DFT results

- BaPr2ZnO5 (I4/mcm, No. 140), at 300 K: DFT (r2SCAN) frequency below which heat is carried in 100 nm grains (50%) 73 cm-1, frequency below which heat is carried in 100 nm grains (90%) 243 cm-1
- amorphous Ti0.8Y0.2O1.9 on monolayer MoS2: r2SCAN with hybrid band edges (remark: a learned potential made the glass; this method failed its lab check) hole barrier 1.788 eV
- RbLiZnH4 (P21/m): DFT (r2SCAN) nearest neighbours (Zn–H) 1.61 Å, nearest neighbours (Li–H) 1.82 Å, nearest neighbours (Rb–H) 2.80 Å
- Y2HfNbSi2 (P-4m2), on the lattice of Y2TaNbSi2: optB88-vdW density of states within about 0.2 eV of the Fermi level 0.986 states/eV per atom
- Sc3Ru2In3 (P-62m, No. 189): DFT (r2SCAN) absorption of a small sphere in water (400 to 700 nm) 17 μm²/μm³, absorption of a small sphere in water (700 to 1350 nm) 4.8 μm²/μm³
- CuAl3P2Se2 (P-4m2, No. 115), Co-for-Cu substitution (Co(Cu)): hybrid DFT (HSE06) transition level above valence band (+1/0) 1.09 eV, transition level below conduction band (+1/0) 0.82 eV
- CaPd5Ga7 (Imm2, No. 44): DFT (r2SCAN) mean Bader basin volume (Ca) 13.4 Å³, mean Bader basin volume (Pd) 18.5 Å³, mean Bader basin volume (Ga) 15.4 Å³
- Th3PN3 (R3m, No. 160), temperature: 600, bands: hse06, carriers: holes, doping: 19: derived from AMSET without the carriers' screening of phonons (r2SCAN's bands fitted to HSE06's, with spin-orbit coupling), and from the phonons' Boltzmann equation (r2SCAN) peak figure of merit with holes at 600 K for the lattice scaled from 300 K 0.094
- C15H13N5O (P-1, No. 2): r2SCAN+rVV10 mean electron mass 12.00 m_e
- TiC(100)/GdTaO4(11-1) Schottky contact: r2SCAN+rVV10 with HSE06 band edges (remark: this method failed a lab check: a barrier's change between two metals on one substrate; 4f levels left out) electron barrier 1.93 eV, hole barrier 3.67 eV
- SrHfF6 (R-3m): mTASK (remark: doubtful) hole mass (harmonic mean over directions) 2.933 m_e
- Ba5Nb5O14 (P2/m, No. 10): r2SCAN+DMFT at 600 K magnetic ions' share of the states at the poorer edge of the gap by DMFT, taken as 0 if there is no gap or a wide band sets it 0.00 %